Simulation summary

Rb3ReO5 in P-3, trigonal was studied in DFT-r2SCAN, where its conventional cell volume equals 1241 Å³ and its number of atoms in the cell equals 54.

Li2GaAlO4 in I-4, tetragonal was studied in DFT (LDA), where its conventional cell volume (16 atoms) equals 160.4 Å³ and its volume per atom equals 10.03 Å³.

Within BLYP, α-magnesium antimonide is found to have a conventional cell volume of 138.8 Å³ and a number of formula units Z of 1.

Within r2SCAN+rVV10, Cu(N2)(AsF6) in Pna21 is found to have a conventional cell volume (Z = 4) of 549.2 Å³.

Within DFT (LDA), HfPdPb in F-43m, cubic is found to have a conventional cell volume (12 atoms) of 250.5 Å³ and a volume per atom of 20.88 Å³.

Ca2SnI3 in P-3m1, trigonal was studied in r2SCAN+rVV10, where its conventional cell volume (Z = 2) equals 454.7 Å³.

AgPt2O6 in P-31m, trigonal was studied in DFT-r2SCAN, where its conventional cell volume (Z = 1) equals 105.9 Å³.

LaCrO4 in I41/a was studied in MACE-MPA-0 (machine-learned potential), where its conventional cell volume equals 330.9 Å³ and its number of formula units Z equals 4.

Within r2SCAN+D4, spinel-type potassium tetracyanocadmate is found to have a conventional cell volume (88 atoms) of 2108 Å³ and a volume per atom of 23.95 Å³.

Within r2SCAN+rVV10, P (phosphorus) in I-43d, cubic is found to have a conventional cell volume (16 atoms) of 268.5 Å³.

TiO in F-43m was studied in MACE-MPA-0 (machine-learned potential), where its conventional cell volume equals 94.22 Å³, its number of formula units Z equals 4 and its volume per atom equals 11.78 Å³.

Within DFT-PBEsol, MnCu in P4/mmm, tetragonal is found to have a conventional cell volume (Z = 1) of 23.47 Å³.

BaIr2Zn2B in P4/mmm, tetragonal was studied in DFT-r2SCAN, where its conventional cell volume equals 105.8 Å³ and its number of atoms in the cell equals 6.

Within WC, Au (gold) is found to have a conventional cell volume (4 atoms) of 69.63 Å³.

Au7Cu2 in C2/m, monoclinic was studied in DFT-r2SCAN, where its conventional cell volume (Z = 2) equals 293.6 Å³.

La5Mg in Cmmm, orthorhombic was studied in DFT-r2SCAN, where its conventional cell volume equals 417.1 Å³ and its number of formula units Z equals 2.

V3B7 in C2/m, monoclinic was studied in DFT-r2SCAN, where its conventional cell volume (Z = 4) equals 320.0 Å³.

CaLiYIn in F-43m, cubic was studied in SevenNet-l3i5 (machine-learned potential), where its conventional cell volume equals 434.2 Å³ and its number of atoms in the cell equals 16.

Within DFT-HSE06, NbBO4 in F-43m, cubic is found to have a conventional cell volume of 433.4 Å³ and a number of formula units Z of 4.

Within DFT-PBEsol, Li2VNbO6 in Amm2, orthorhombic is found to have a conventional cell volume of 260.1 Å³, a number of formula units Z of 2 and a volume per atom of 13.01 Å³.

Within DFT-PBE, Be2TeSe in P-4m2, tetragonal is found to have a conventional cell volume of 80.10 Å³ and a number of formula units Z of 1.

Within DFT-PBEsol, Hf2ZrTi3N6 in C2/m, monoclinic (remark: doubtful: it relaxed to a cell whose proportions differ from the given one's by over 8%) is found to have a conventional cell volume of 250.9 Å³, a number of atoms in the cell of 24 and a volume per atom of 10.45 Å³.

Within DFT (LDA), Ca2Al2Se5 in P-3m1, trigonal is found to have a conventional cell volume (Z = 1) of 223.0 Å³.

Cs3K3MgF8 in R-3m, rhombohedral was studied in DFT-r2SCAN, where its conventional cell volume (hexagonal axes) equals 994.9 Å³ and its number of formula units Z equals 3.

Within DFT-r2SCAN, Sc2SbSe in P4/mmm, tetragonal is found to have a conventional cell volume of 92.28 Å³ and a number of formula units Z of 1.

Zr8Co2NiPt in P422, tetragonal was studied in EAM (force field), where its conventional cell volume equals 225.5 Å³, its number of atoms in the cell equals 12 and its volume per atom equals 18.79 Å³.

KCoMn2O6 in P-1 was studied in r2SCAN+U, where its conventional cell volume equals 450.8 Å³ and its number of atoms in the cell equals 40.

Within DFT-PBE, Mg2HgSn2S5 in I4/mmm, tetragonal is found to have a conventional cell volume of 434.9 Å³ and a number of atoms in the cell of 20.

Within DFT-r2SCAN, Li2MgTi3Sb2Te3 in P63mc, hexagonal is found to have a conventional cell volume of 512.6 Å³ and a number of atoms in the cell of 22.

K2NaScBr6 in P21/c, monoclinic was studied in r2SCAN+rVV10, where its conventional cell volume (Z = 2) equals 607.0 Å³.

LiMn2ScSe4 in P21/c, monoclinic was studied in r2SCAN+rVV10, where its conventional cell volume (Z = 2) equals 318.6 Å³.

Within DFT-r2SCAN, Mn (manganese) in P63/mmc, hexagonal is found to have a conventional cell volume of 62.57 Å³ and a number of atoms in the cell of 6.